Computed values

We ran r2SCAN+U on Co2FeV3(PO4)6 (P1) and found that its nearest-neighbour bond length d(P–O) is 1.50 Å, its nearest-neighbour bond length d(V–O) is 1.85 Å, its nearest-neighbour bond length d(Fe–O) is 1.92 Å and its nearest-neighbour bond length d(Co–O) is 2.12 Å.
We ran DFT (r2SCAN) on ZrNbNi2Ge4 (P4mm) and found that its nearest-neighbour bond length d(Ni–Ge) is 2.36 Å, its nearest-neighbour spacing d(Ge–Ge) is 2.62 Å, its nearest-neighbour bond length d(Nb–Ge) is 2.75 Å and its nearest-neighbour bond length d(Zr–Ge) is 2.80 Å.
We ran r2SCAN+U on Sr3Nb2VO9 (P-3m1) and found that its nearest-neighbour bond length d(Nb–O) is 1.93 Å, its nearest-neighbour bond length d(V–O) is 2.03 Å and its nearest-neighbour bond length d(Sr–O) is 2.82 Å.
We ran DFT (r2SCAN) on Zr4CuP (P4/mcc) and found that its nearest-neighbour spacing d(Cu–Cu) is 2.68 Å, its nearest-neighbour spacing d(P–P) is 2.68 Å and its nearest-neighbour bond length d(Zr–P) is 2.77 Å.
When C5H11N3S (P21/c) is calculated with r2SCAN+rVV10, the nearest-neighbour bond length d(H–N) is 1.01 Å, the nearest-neighbour bond length d(C–H) is 1.09 Å, the nearest-neighbour bond length d(C–N) is 1.29 Å and the nearest-neighbour bond length d(C–S) is 1.69 Å.
When CsCd2Cl5 (Cmcm) is calculated with r2SCAN+rVV10, the nearest-neighbour bond length d(Cd–Cl) is 2.56 Å and the nearest-neighbour bond length d(Cs–Cl) is 3.35 Å.
We ran DFT (r2SCAN) on La3Mg2Au3Sn (Amm2) and found that its nearest-neighbour bond length d(Mg–Au) is 2.79 Å, its nearest-neighbour bond length d(Au–Sn) is 3.02 Å and its nearest-neighbour bond length d(La–Au) is 3.12 Å.
We ran r2SCAN+rVV10 on Zn3In2Cl8 (C2/m) and found that its nearest-neighbour bond length d(Zn–Cl) is 2.23 Å and its nearest-neighbour bond length d(In–Cl) is 2.86 Å.